* ZnIn2GeO6 (space group R3): rMS-RPBEl unit cell volume (hexagonal axes) 350.0 Å³, number of atoms in the cell 30
* YInTe2 (space group Amm2): PET-MAD-S 1.6 (machine-learned potential) unit cell volume 234.3 Å³, number of atoms in the cell 8, volume per atom 29.29 Å³
* Hg3SSe2 (space group P3m1): MACE-MPA-0 (machine-learned potential) unit cell volume 356.6 Å³, number of formula units Z 2
* Mg15ZnGe8Si8N32 (space group P1): r2SCANh unit cell volume (64 atoms) 704.6 Å³
* Rh3Pt7 (space group C2/m): r2SCAN meta-GGA unit cell volume (20 atoms) 296.3 Å³
* MgPd2Cd3 (space group P6/mmm): HSEsol unit cell volume 118.0 Å³, number of formula units Z 1
* Mg2C (space group Fm-3m): vdW-DF-cx unit cell volume (Z = 4) 167.2 Å³
* lead hafnium oxide (space group P4mm): DFT (PBE) unit cell volume 73.44 Å³, number of atoms in the cell 5
* ordered BaHf0.25Ti0.75O3 (space group R3m): r2SCAN meta-GGA unit cell volume (hexagonal axes) 805.2 Å³, number of atoms in the cell 60, volume per atom 13.42 Å³
* PtTe (space group R-3m): rev-vdW-DF2 unit cell volume (hexagonal axes) 277.8 Å³, number of atoms in the cell 12
* Sc4PtAl3 (space group P4/mmm): r2SCAN meta-GGA unit cell volume (8 atoms) 150.3 Å³
* MnPd2Cu (space group P4/mmm): r2SCAN meta-GGA unit cell volume (Z = 1) 56.04 Å³
* CdI2-type hafnium(IV) telluride: revTPSS unit cell volume (Z = 1) 89.31 Å³
* La2Rh2Sn (space group P4/mbm): r2SCAN meta-GGA unit cell volume (Z = 2) 232.8 Å³
* Rb2MnF5 (space group P4/mmm): CHGNet 0.3.0 (machine-learned potential) (remark: not the ground state) unit cell volume 160.5 Å³, number of formula units Z 1
* ordered Mg0.5Zn0.5Ag (space group Fm-3m): vdW-DF-C09 unit cell volume 260.4 Å³, number of atoms in the cell 16, volume per atom 16.27 Å³